DFT results

[r²SCAN] RbPtSb [#198]: shear modulus μ = 15 GPa, Young's modulus = 42 GPa
[r²SCAN] La₂Pd₉Ag [#123]: shear modulus μ = 36.8 GPa, Young's modulus = 101 GPa, negative ratio of transverse to axial strain = 0.37, density = 10.6 g cm⁻³, bulk modulus B = 126 GPa, universal elastic anisotropy (AU) = 0.55
[r²SCAN+rVV10] V₂P₄S₁₃ [#2]: shear modulus μ = 10.0 GPa, Young's modulus = 25.2 GPa, negative ratio of transverse to axial strain = 0.27, density = 2.41 g cm⁻³, bulk modulus B = 15.2 GPa, universal elastic anisotropy (AU) = 7.3
[r²SCAN] Mg₂TiRu₂ [#139]: shear modulus μ = 57 GPa, Young's modulus = 143 GPa
[r²SCAN] YSF [R-3m]: shear modulus μ = 36.9 GPa, Young's modulus = 96.4 GPa, negative ratio of transverse to axial strain = 0.31, density = 3.97 g cm⁻³, bulk modulus B = 82.6 GPa, universal elastic anisotropy (AU) = 1.3; vs measured: YSF (hexagonal β, P63/mmc): density 3.97 g/cm³ (X-ray density)
[r²SCAN] Y3GaS6 [Cmc21]: shear modulus μ = 33 GPa, Young's modulus = 85 GPa
[r²SCAN] SrMnRhGe₂ [#119]: shear modulus μ = 49.7 GPa, Young's modulus = 123 GPa, negative ratio of transverse to axial strain = 0.24, density = 6.74 g cm⁻³, bulk modulus B = 77.7 GPa, universal elastic anisotropy (AU) = 0.28
[r²SCAN+rVV10] Gd₅Ni₂Sb [#140]: shear modulus μ = 16 GPa, Young's modulus = 45 GPa
[r²SCAN+rVV10] cobaltous perchlorate [#148]: shear modulus μ = 21.5 GPa, Young's modulus = 50.1 GPa, negative ratio of transverse to axial strain = 0.16, density = 3.11 g cm⁻³, bulk modulus B = 23.3 GPa, universal elastic anisotropy (AU) = 0.49; vs measured: Co(ClO4)2 (R-3m): density 2.95 g/cm³
[r²SCAN+rVV10] CuScTe2 [P3m1]: shear modulus μ = 26.3 GPa, Young's modulus = 69.3 GPa, negative ratio of transverse to axial strain = 0.32, density = 5.91 g cm⁻³, bulk modulus B = 62.4 GPa, universal elastic anisotropy (AU) = 0.36
[r²SCAN+U] Li₃Fe₂SbO₆ [#8]: shear modulus μ = 52 GPa, Young's modulus = 134 GPa
[r²SCAN+rVV10] K₄InCl₅ [#12]: shear modulus μ = 9.4 GPa, Young's modulus = 24.7 GPa, negative ratio of transverse to axial strain = 0.31, density = 2.43 g cm⁻³, bulk modulus B = 21.5 GPa, universal elastic anisotropy (AU) = 3.3
[r²SCAN] LaMg₅Rh₂ [#71]: shear modulus μ = 26.2 GPa, Young's modulus = 68.9 GPa, negative ratio of transverse to axial strain = 0.31, density = 4.57 g cm⁻³, bulk modulus B = 60.8 GPa, universal elastic anisotropy (AU) = 0.80
[r²SCAN] La₂AgCuO₂Te₂ [#115]: shear modulus μ = 16.8 GPa, Young's modulus = 46.8 GPa, negative ratio of transverse to axial strain = 0.39, density = 7.11 g cm⁻³, bulk modulus B = 67.5 GPa, universal elastic anisotropy (AU) = 7.1
[r²SCAN] Mn₃Fe₃Si₂ [#160]: shear modulus μ = 44.3 GPa, Young's modulus = 120 GPa, negative ratio of transverse to axial strain = 0.36, density = 6.77 g cm⁻³, bulk modulus B = 138 GPa, universal elastic anisotropy (AU) = 55
[r²SCAN] ZrCoNiAl [#216]: shear modulus μ = 88.9 GPa, Young's modulus = 225 GPa, negative ratio of transverse to axial strain = 0.26, density = 6.89 g cm⁻³, bulk modulus B = 158 GPa, universal elastic anisotropy (AU) = 0.15